First-principles data

Task: estimate the HSE06 hybrid DFT result for tetragonal BaSrMg2F8 in I-4, no. 82.
Answer: calculated band-gap energy 8.90 eV

Q: What does r2SCAN meta-GGA give for trigonal MoHgInF6 in P312, no. 149 (remark: doubtful: two programs disagree under PBEsol)?
A: The softest optical mode frequency at q = 0 (negative if unstable) is -209.2 cm⁻¹.

Q: What does r2SCAN+rVV10 give for a cubic ZrO2(110)/cubic Mg3P2(110) junction?
A: The separation work is 1.52 J/m², the minimum atom–atom distance between film and substrate is 1.91 angstrom and the dipole potential step across the interface is -1.95 eV.

Q: What does r2SCAN+rVV10 give for tetragonal Cu2BeGeTe4 in I-4, no. 82?
A: The density is 5.90 g cm⁻³, the signed distance to the hull of all other phases (positive above) is 10 meV/atom and the cohesive energy is 3.45 eV/atom.

Task: estimate the r2SCAN meta-GGA result for ScZr2Ru in Immm (remark: metallic, and in good metals electrons carry most of the heat).
Answer: bulk/shear modulus ratio 1.75, speed of longitudinal sound waves 5.33 km/s, transverse acoustic velocity 3.04 km/s, mean acoustic wave velocity 3.37 km/s, Debye temperature 368 K and glass limit of κ_lat 0.85 W/m·K

Q: What does r2SCAN+rVV10 shifted to the HSE06 gap give for triclinic SrInSe2 in P1, no. 1?
A: The calculated absorption edge offset above Eg is 0.05 eV, the photon energy at which the direct absorption coefficient reaches 10 μm⁻¹ is 2.88 eV, the α_direct at λ = 589 nm is 3.1 per μm and the maximum theoretical PV efficiency for a 0.5-micrometer-thick absorber (direct absorption only) is 25.4 %.

Task: estimate the r2SCAN meta-GGA result for rhombohedral Rb3(B12H12)Cl in R-3m, no. 166.
Answer: energy above the convex hull 0.0 meV/atom, cohesive energy 4.33 eV/atom and density 2.17 g cm⁻³

Task: estimate the HSE06 hybrid DFT result for monoclinic Cs2NaInI4 in P2/m, no. 10 ((001) biaxial strain, ε = +3%).
Answer: calculated minimum direct band gap 3.630 eV

Task: estimate the TASK result for Ba2LaRuO6 in R-3 (+2% uniaxial strain along [0001], other dimensions held) (remark: not the ground state).
Answer: calculated band-gap energy 1.35 eV

Task: estimate the HSE06 hybrid DFT result for tetragonal Ho2InSe in P4/nmm, no. 129 (remark: 4f levels left out).
Answer: calculated band-gap energy 0.00 eV

Q: What does HSE06 hybrid DFT give for a defect pair of a substitutional Ta impurity at the Zr site and a substitutional Si impurity at the Zr site (TaZr–SiZr) in monoclinic zirconium oxide in P21/c, no. 14 (remark: shallow levels aren't counted)?
A: The maximum stable defect charge q is 2 e.

Q: What does r2SCAN+U give for orthorhombic Nd3FeO6 in Cmc21, no. 36?
A: The vibrational Helmholtz free energy at 50 K is 57 meV/atom, the vibrational Helmholtz free energy at 100 K is 55 meV/atom, the vibrational Helmholtz free energy at 200 K is 44 meV/atom, the vibrational Helmholtz free energy at 298 K is 25 meV/atom, the vibrational Helmholtz free energy at 600 K is -71 meV/atom and the vibrational Helmholtz free energy at 1000 K is -255 meV/atom.

Q: What does r2SCAN meta-GGA give for monoclinic Pd8InAl2 in C2/m, no. 12?
A: The principal EFG component Vzz at the In site is -7.89 ×10²¹ V/m², the quadrupole asymmetry parameter for indium is 0.26, the In quadrupolar coupling constant CQ (absolute value) is 147 MHz, the highest pure quadrupole resonance frequency of indium is 24.4 MHz, the principal EFG component Vzz at the Al site is -1.00 ×10²¹ V/m² and the quadrupole asymmetry parameter for aluminum is 0.96.

Q: What does r2SCAN meta-GGA give for NbCoIr in P63/mmc?
A: The average net Bader charge per Nb atom is 1.41 e, the average net Bader charge per Co atom is -0.28 e and the average net Bader charge per Ir atom is -1.13 e.

Q: What does DFT-LDA give for Li4GeS4 in Pnma?
A: The ΔEf is -1.12 eV/atom.

Task: estimate the r2SCAN meta-GGA result for monoclinic LaCuS2 in P21/c, no. 14.
Answer: bulk/shear modulus ratio 1.83, speed of longitudinal sound waves 4.81 km/s, transverse acoustic velocity 2.70 km/s, mean acoustic wave velocity 3.01 km/s, Debye temperature 326 K and glass limit of κ_lat 0.75 W/m·K